Simulation summary

CaGeB3 in No. 65 was studied in PBE, where its net magnetic moment equals 0.00 μB per formula unit.